DFT results

Task: estimate the r2SCAN+rVV10 result for the (0001) rhombohedral Y$_4$TeS$_2$ surface [R-3m, no. 166].
Answer: work function φ 3.53 eV

Task: estimate the r2SCAN+rVV10 result for the (10-10) hexagonal CdS surface [P6$_3$mc, no. 186] (top layer CdS, then CdS).
Answer: work function φ 4.75 eV
In experiments on CdS (wurtzite, P63mc), the work function is 4.4 eV (n-type).